RaSrLuTaO$_{6}$ (I$\bar{4}$)
functional: DFT (r2SCAN)
mass density: 8.74 g/cm³
E$_{coh}$: 6.68 eV atom⁻¹

ordered Rb$_{0.5}$Li$_{0.5}$Cl (Cmcm)
functional: DFT (r2SCAN)
total magnetic moment per atom: 0.00 μB per atom